## ScNbAl4 (F-43m)
LAK results
unit-cell volume: 408.1 Å³
number of formula units Z: 4

## CoAl$_5$ (#10)
PBE results
unit-cell volume (Z = 1): 88.07 Å³

## Cu$_3$Al$_5$ (#10)
PBEsol results
unit-cell volume: 112.1 Å³
number of atoms in the cell: 8

## GeScInSe4 (I-4m2, tetragonal)
LAK results
unit-cell volume: 355.5 Å³
number of atoms in the cell: 14

## TaAu7 (Im-3m)
revPBE results
unit-cell volume: 293.3 Å³
number of formula units Z: 2

## La4Rh7Sb6 (Im-3m)
r2SCAN results
unit-cell volume: 727.3 Å³
number of atoms in the cell: 34
volume per atom: 21.39 Å³

## InMoSe$_2$ (#194)
PBEsol results
unit-cell volume (8 atoms): 175.8 Å³

## TiNbC$_2$ (#166)
r2SCAN results
unit-cell volume (hexagonal axes, 12 atoms): 128.5 Å³

## MgIn$_3$ (#221)
MACE-MPA-0 (machine-learned potential) results
unit-cell volume: 100.5 Å³
number of formula units Z: 1
volume per atom: 25.13 Å³

## Ge$_2$As$_2$O (#36)
r2SCAN results
unit-cell volume (Z = 4): 433.4 Å³
volume per atom: 21.67 Å³

## Lu$_2$Rh$_5$B$_4$ (#69)
r2SCAN results
unit-cell volume (44 atoms): 580.0 Å³

## SrZrP$_2$ (#166)
HSE06 results
unit-cell volume (hexagonal axes, 12 atoms): 274.6 Å³